Computed values

DFT (r2SCAN) gives KNaCdO2 (#12) a conventional cell volume (Z = 4) of 339.8 Å³ and a volume per atom of 16.99 Å³.

PET-OMat-S (machine-learned potential) predicts that Mn2AgAl3 (#123) has a conventional cell volume (Z = 1) of 85.83 Å³.

DFT (r2SCAN) gives K2In3 (#139) a conventional cell volume (Z = 4) of 716.2 Å³.

DFT (r2SCAN) gives NaTl2Bi (#123) a conventional cell volume of 117.3 Å³, a number of atoms in the cell of 4 and a volume per atom of 29.32 Å³.

DFT (r2SCAN) gives Ti7N3 (#166) a conventional cell volume (hexagonal axes) of 386.1 Å³ and a number of atoms in the cell of 30.

DFT (r2SCAN) gives CsNaTe (P4/nmm) a conventional cell volume (6 atoms) of 244.0 Å³ and a volume per atom of 40.66 Å³.

DFT (r2SCAN) gives MgNiPtGa4 (P4/mmm) a conventional cell volume (7 atoms) of 105.4 Å³ and a volume per atom of 15.06 Å³.

r²SCAN+D4 gives ZnTe (F-43m) a conventional cell volume (8 atoms) of 225.8 Å³.

SevenNet-l3i5+D3(BJ) (machine-learned potential) predicts that ZrTi2Si3O12 (#1) has a conventional cell volume of 286.7 Å³ and a number of atoms in the cell of 18.

MS-PBEl gives FeGa (#221) a conventional cell volume (2 atoms) of 25.03 Å³.

r²SCAN+U+rVV10 predicts that RbFeSiO4 (#4) has a conventional cell volume of 437.9 Å³, a number of formula units Z of 4 and a volume per atom of 15.64 Å³.

hybrid DFT (HSE06) gives NaScIn2Cl6 (#146) a conventional cell volume (hexagonal axes) of 849.5 Å³ and a number of formula units Z of 3.

TPSS predicts that Cs3KAg2As2 (#6) has a conventional cell volume (8 atoms) of 288.2 Å³.

DFT (r2SCAN) predicts that TiMnSn (#194) has a conventional cell volume of 105.8 Å³ and a number of atoms in the cell of 6.

OFR2 gives TiCuAl2 (#123) a conventional cell volume of 57.16 Å³ and a number of formula units Z of 1.

MACE-MPA-0 (machine-learned potential) predicts that Ba2SnPbO6 (P4/mmm) has a conventional cell volume (Z = 1) of 155.9 Å³ and a volume per atom of 15.59 Å³.

DFT-PBEsol predicts that BeHgZnSe3 (#44) has a conventional cell volume (Z = 2) of 267.5 Å³.

DFT-PBE predicts that NbMoN2 (#25) has a conventional cell volume of 42.16 Å³, a number of formula units Z of 1 and a volume per atom of 10.54 Å³.

SevenNet-l3i5 (machine-learned potential) predicts that TaCrN2 (#164) has a conventional cell volume of 38.75 Å³ and a number of formula units Z of 1.

DFT (r2SCAN) gives NaIrSe2 (#160) a conventional cell volume (hexagonal axes) of 250.5 Å³ and a number of atoms in the cell of 12.

PET-OMat-S (machine-learned potential) predicts that Co4NiAg3 (#166) has a conventional cell volume (hexagonal axes) of 324.1 Å³, a number of formula units Z of 3 and a volume per atom of 13.51 Å³.

DFT-PBEsol gives AgSbO2 (#15) a conventional cell volume of 267.9 Å³ and a number of formula units Z of 4.

DFT (r2SCAN) gives CuO (copper(II) oxide) (#139) a conventional cell volume (Z = 2) of 41.60 Å³ and a volume per atom of 10.40 Å³.

DFT-PBEsol gives Fe5Pt4Pd (#10) a conventional cell volume (10 atoms) of 133.7 Å³.